r2SCAN+U+rVV10 run on Co1 I2 O3 Sb2 [P-1, no. 2] finished: electron affinity of the monolayer = 3.69 eV, layer thickness between outermost atomic planes = 6.53 angstrom, stacking period per layer in the parent crystal = 8.60 angstrom, shortest interatomic distance between layers = 3.94 angstrom
r2SCAN+rVV10 run on GST225 [P-3m1, no. 164] finished: electron affinity of the monolayer = 4.70 eV, layer thickness between outermost atomic planes = 14.76 angstrom, strain ε of the layer when freed from the bulk = -0.5 %, stacking period per layer in the parent crystal = 17.71 angstrom, shortest interatomic distance between layers = 3.91 angstrom
r2SCAN+U+rVV10 run on MnGe2I6 [P-31m] finished: electron affinity of the monolayer = 3.29 eV, net magnetisation M of the isolated layer = 5 μB per formula unit, layer thickness between outermost atomic planes = 3.43 angstrom, strain ε of the layer when freed from the bulk = 0.0 %, stacking period per layer in the parent crystal = 6.87 angstrom, shortest interatomic distance between layers = 4.18 angstrom